Computed values

| Formula | Space group | Case | Theory | Result |
|---|---|---|---|---|
| GeSb4Se7 | P-3m1 | (0001) surface, ending in Se over Sb, Se and Ge, from the bulk band edges | r2SCAN+rVV10 | surface IP 5.03 eV |
| triclinic SrBiVO<sub>5</sub> | P-1, No. 2 | at T = 300 K | DFT (r2SCAN) | frequency at which the normalised accumulated lattice thermal conductivity reaches 50% 38 1/cm; frequency at which the normalised accumulated lattice thermal conductivity reaches 90% 218 1/cm |
| ML WS<sub>2</sub> contacted by TiN(110) | - | - | r2SCAN+rVV10 | unrelaxed work of separation W<sub>sep</sub> 1.106 J m⁻²; vertical distance between the monolayer and the surface 2.548 Å; work function Φ of the contact 3.070 eV; sheet-induced vacuum level shift 1.091 eV |
| tetragonal CrPt<sub>2</sub>Au | P4/mmm, No. 123 | - | DFT (r2SCAN) | chromium electric field gradient (V<sub>zz</sub>) 1.18 ×10²¹ V/m²; η of the EFG at Cr 0.00; magnitude of C<sub>Q</sub>(Cr) 4.29 MHz; highest zero-field quadrupole resonance frequency of the Cr nuclei 2.15 MHz |
| interface of AlPSb (Sb content 56.25%) with InGaAs (In content 81.25%), (001) orientation, at the in-plane lattice constant of InP | - | - | HSE06 + spin-orbit coupling | conduction band step from the first layer to the second layer -0.803 eV; valence band step from the second layer to the first layer -0.143 eV; calculated E<sub>g</sub>(first layer) 1.367 eV; calculated E<sub>g</sub>(second layer) 0.421 eV |
| monoclinic ZnSeF | C2, No. 5 | at T = 300 K | DFT (r2SCAN) | frequency at which the normalised accumulated lattice thermal conductivity reaches 50% 31 1/cm; frequency at which the normalised accumulated lattice thermal conductivity reaches 90% 72 1/cm |
| rhombohedral Zn<sub>2</sub>AlCr<sub>3</sub>Se<sub>8</sub> | R-3m, No. 166 | - | DFT (r2SCAN) | magnetization M 0.00 Bohr magnetons per atom |
| MgBi2O6 | Cmmm | - | DFT (PBEsol) | ΔE<sub>f</sub> -1.30 eV per atom |